DFT results

r2SCAN run on BiInO3 (Cm) finished: calculated E_gap = 2.92 eV
r2SCAN+U run on Al1 Mn1 O8 W2 (P-1, #2) finished: density-of-states mass of conduction electrons = 7.9 mₑ, N_C (300 K) = 5.6e+20 cm⁻³, energy of the next same-spin conduction band above the lowest conduction band = 0.09 eV, hole mass = 19 mₑ, density of states effective mass of holes = 12 mₑ, 300 K effective density of valence-band states N_V = 9.9e+20 cm⁻³
PET-OMat-S (machine-learned potential) run on Ni1 Rh4 (C2/m, #12) finished: volume per atom = 13.5 Å^3/atom
r2SCAN+rVV10 run on Br2 H2 Th1 (R-3m, #166) finished: effective mass of electrons = 2.20 mₑ
WC run on Ag2 B1 In1 S4 (I-4, #82), ε_biax = +2% in the (001) plane finished: ΔE vs. the undeformed cell = 3.187 meV/atom, average in-plane stress (tensile positive) = 1.320 GPa
PBEsol run on Ir3 Ru1 Sr8 (Pm-3m, #221) (remark: doubtful: the cell and its end members may not have kept one structure) finished: alloy formation enthalpy from the Fm-3m parent compounds Sr2Ir and Sr2Ru = -0.987 meV/atom
r2SCAN run on Ag5 Cu2 La4 (P2/m, #10) finished: width of the energy range where the principal components of Re ε differ in sign = 0.00 eV, avg. Im ε_inter for λ from 800 to 2500 nm = 37
HSE06 run on F6 Sn1 Zr1 (P2/c, #13) finished: calculated E_gap = 5.03 eV